inverse perovskite Ca3SnO
functional: LDA
unit cell volume (Z = 1): 104.0 Å³

sodium tribromide (No. 12)
functional: r2SCAN
unit cell volume: 265.3 Å³
number of atoms in the cell: 8

In3AlNP3 (No. 156)
functional: WC
unit cell volume (8 atoms): 174.7 Å³
volume per atom: 21.84 Å³

Sc3ZnC (No. 221)
functional: r2SCAN
unit cell volume (5 atoms): 90.75 Å³

La3AuGa2 (No. 123)
functional: vdW-DF2
unit cell volume: 177.3 Å³
number of formula units Z: 1

cadmium(II) oxide (No. 225)
functional: PET-OMATPES (a learned potential that was trained on r²SCAN), at its own relaxed structure and not DFT's
unit cell volume: 105.2 Å³
number of atoms in the cell: 8
volume per atom: 13.15 Å³

ordered Si0.5Sn0.5 (No. 216)
functional: MS2
unit cell volume: 216.7 Å³
number of atoms in the cell: 8
volume per atom: 27.08 Å³

Ta2Nb2GeSi (P4mm)
functional: PET-OMat-S (machine-learned potential)
unit cell volume: 102.2 Å³
number of formula units Z: 1

Y3AuZn2 (No. 164)
functional: HSE06
unit cell volume: 138.9 Å³
number of formula units Z: 1
volume per atom: 23.14 Å³

CaMg3 (Fm-3m)
functional: PBEsol
unit cell volume (Z = 4): 407.3 Å³

Be2RuPt (No. 123)
functional: PBEsol
unit cell volume (Z = 1): 43.19 Å³
volume per atom: 10.80 Å³

SbInSe2Te (No. 160)
functional: optB88-vdW
unit cell volume (hexagonal axes, Z = 3): 445.6 Å³
volume per atom: 29.70 Å³